Calculated properties

tetragonal Ba2SrCaAu [P4/mmm] | DFT-r2SCAN | permittivity at 633 nm (ε1) -7.4 | permittivity at 633 nm (ε2) 5.5
tetragonal Ba2CuAu4Ga3 [P-4m2] | DFT-r2SCAN | permittivity at 633 nm (ε1) -9.0 | permittivity at 633 nm (ε2) 19
monoclinic Ca3Ge2Si2 [C2/m] | DFT-r2SCAN | permittivity at 633 nm (ε1) 7.1 | permittivity at 633 nm (ε2) 12
tetragonal SrAu2Zn6 [P4/mmm] | DFT-r2SCAN | permittivity at 633 nm (ε1) -14 | permittivity at 633 nm (ε2) 33
orthorhombic Y4AlSi3 [Pmm2] | DFT-r2SCAN | permittivity at 633 nm (ε1) 6.9 | permittivity at 633 nm (ε2) 13
tetragonal NbRh3Zn2 [P4/mmm] | DFT-r2SCAN | permittivity at 633 nm (ε1) 5.9 | permittivity at 633 nm (ε2) 20
orthorhombic Y4SnCSb [Cmcm] | DFT-r2SCAN | permittivity at 633 nm (ε1) 8.5 | permittivity at 633 nm (ε2) 12
monoclinic La6OsPt2Cl3 [C2/m] | r2SCAN+rVV10 | permittivity at 633 nm (ε1) 2.1 | permittivity at 633 nm (ε2) 5.6